{"formula": "Ag3Au2In2", "sg": "C2/m", "xc": "r²SCAN", "stiffness coefficient c44 [GPa]": 30.7, "stiffness coefficient c55 [GPa]": 18.9, "stiffness coefficient c66 [GPa]": 40.2, "stiffness coefficient c15 [GPa]": -0.2, "stiffness coefficient c25 [GPa]": 0.7, "stiffness coefficient c35 [GPa]": 0.2}
{"formula": "YIn(BO3)2", "sg": "R-3", "xc": "r²SCAN", "stiffness coefficient c11 [GPa]": 299, "stiffness coefficient c12 [GPa]": 131, "stiffness coefficient c13 [GPa]": 113, "stiffness coefficient c33 [GPa]": 182, "stiffness coefficient c44 [GPa]": 67.7, "stiffness coefficient c14 [GPa]": 25.9}
{"formula": "monoclinic VGaO3", "sg": "P2_1/m", "xc": "r²SCAN+U", "stiffness coefficient c44 [GPa]": 61.6, "stiffness coefficient c55 [GPa]": 29.5, "stiffness coefficient c66 [GPa]": 66.8, "stiffness coefficient c15 [GPa]": 12.7, "stiffness coefficient c25 [GPa]": 30.6, "stiffness coefficient c35 [GPa]": 36.5}
{"formula": "hexagonal Cr3Ba5O12F", "sg": "P6_3", "xc": "r²SCAN+U", "stiffness coefficient c11 [GPa]": 97.9, "stiffness coefficient c12 [GPa]": 47.6, "stiffness coefficient c13 [GPa]": 43.6, "stiffness coefficient c33 [GPa]": 113, "stiffness coefficient c44 [GPa]": 25.5}
{"formula": "monoclinic Al2GaY2", "sg": "C2/m", "xc": "r²SCAN", "stiffness coefficient c11 [GPa]": 153, "stiffness coefficient c12 [GPa]": 45.3, "stiffness coefficient c13 [GPa]": 27.0, "stiffness coefficient c22 [GPa]": 125, "stiffness coefficient c23 [GPa]": 61.0, "stiffness coefficient c33 [GPa]": 130}
{"formula": "C8H18Cu2I2N2", "sg": "P21/c", "xc": "r²SCAN+rVV10", "stiffness coefficient c44 [GPa]": 3.3, "stiffness coefficient c55 [GPa]": 3.8, "stiffness coefficient c66 [GPa]": 3.1, "stiffness coefficient c15 [GPa]": 0.9, "stiffness coefficient c25 [GPa]": -0.5, "stiffness coefficient c35 [GPa]": 0.4}
{"formula": "YRu2Ge2", "sg": "I4/mmm", "xc": "r²SCAN", "stiffness coefficient c11 [GPa]": 241, "stiffness coefficient c12 [GPa]": 111, "stiffness coefficient c13 [GPa]": 99.5, "stiffness coefficient c33 [GPa]": 221, "stiffness coefficient c44 [GPa]": 58.4, "stiffness coefficient c66 [GPa]": 93.2}
{"formula": "Ca2Fe2Si5O14(OH)", "sg": "P-1", "xc": "r²SCAN+U", "stiffness coefficient c44 [GPa]": 63.1, "stiffness coefficient c55 [GPa]": 50.3, "stiffness coefficient c66 [GPa]": 39.1, "stiffness coefficient c14 [GPa]": 0.5, "stiffness coefficient c15 [GPa]": 23.2, "stiffness coefficient c16 [GPa]": 5.5}
{"formula": "monoclinic Y3Si2O6Cl5", "sg": "C2/m", "xc": "r²SCAN", "stiffness coefficient c46 [GPa]": 1.0}
{"formula": "orthorhombic AgEu", "sg": "Pnma", "xc": "r²SCAN", "stiffness coefficient c11 [GPa]": 46.0, "stiffness coefficient c12 [GPa]": 31.2, "stiffness coefficient c13 [GPa]": 23.5, "stiffness coefficient c22 [GPa]": 57.2, "stiffness coefficient c23 [GPa]": 30.6, "stiffness coefficient c33 [GPa]": 55.2}
{"formula": "tetragonal RuMn2V3", "sg": "P4/mmm", "xc": "r²SCAN", "stiffness coefficient c11 [GPa]": 245, "stiffness coefficient c12 [GPa]": 57.7, "stiffness coefficient c13 [GPa]": 58.4, "stiffness coefficient c33 [GPa]": 219, "stiffness coefficient c44 [GPa]": 98.1, "stiffness coefficient c66 [GPa]": 95.1}
{"formula": "lacroixite (NaAlPO4F)", "xc": "r²SCAN", "stiffness coefficient c44 [GPa]": 47.8, "stiffness coefficient c55 [GPa]": 97.9, "stiffness coefficient c66 [GPa]": 85.8, "stiffness coefficient c15 [GPa]": 31.8, "stiffness coefficient c25 [GPa]": 6.4, "stiffness coefficient c35 [GPa]": 0.1}
{"formula": "hexagonal Zn2Ba2Sb2O", "sg": "P6_3/mmc", "xc": "r²SCAN+rVV10", "stiffness coefficient c11 [GPa]": 101, "stiffness coefficient c12 [GPa]": 39.0, "stiffness coefficient c13 [GPa]": 28.7, "stiffness coefficient c33 [GPa]": 82.2, "stiffness coefficient c44 [GPa]": 41.1}
{"formula": "triclinic C24H24O18Yb2", "sg": "P-1", "xc": "r²SCAN+rVV10", "stiffness coefficient c44 [GPa]": 8.6, "stiffness coefficient c55 [GPa]": 10.4, "stiffness coefficient c66 [GPa]": 14.1, "stiffness coefficient c14 [GPa]": -2.3, "stiffness coefficient c15 [GPa]": 4.6, "stiffness coefficient c16 [GPa]": -2.2}
{"formula": "monoclinic Ga2ZnAg4Mg2", "sg": "C2/m", "xc": "r²SCAN", "stiffness coefficient c44 [GPa]": 35.8, "stiffness coefficient c55 [GPa]": 18.2, "stiffness coefficient c66 [GPa]": 32.6, "stiffness coefficient c15 [GPa]": 5.1, "stiffness coefficient c25 [GPa]": -1.4, "stiffness coefficient c35 [GPa]": 5.6}
{"formula": "monoclinic PdCaSi", "sg": "P2_1/c", "xc": "r²SCAN", "stiffness coefficient c44 [GPa]": 42.2, "stiffness coefficient c55 [GPa]": 45.5, "stiffness coefficient c66 [GPa]": 34.2, "stiffness coefficient c15 [GPa]": -6.7, "stiffness coefficient c25 [GPa]": 8.7, "stiffness coefficient c35 [GPa]": -3.2}